With r²SCAN+rVV10, we obtain for a neutral Cl vacancy in Cs3In2Cl9 (R-3c) (site 36f at 0.0 0.17 0.41, Cl-rich) a unrelaxed formation energy of 3.43 eV and a change of net moment of 1 μB.